Computed values

crystal  space group  method  result
Ir4PdAl5  P4/mmm, tetragonal  r2SCAN meta-GGA  reflectance (λ = 450 nm) 38 %; reflectance (λ = 550 nm) 46 %; reflectance (λ = 633 nm) 53 %; reflectance (λ = 650 nm) 54 %
Ca2SnTe3  Immm, orthorhombic  HSE06 hybrid DFT  high-frequency dielectric constant ε∞ 10.4; optical refractive index 3.22; Δn 0.860; normal-incidence reflectivity from ε∞ 0.277; electronic contribution to the polarizability 34.9 Å³ per formula unit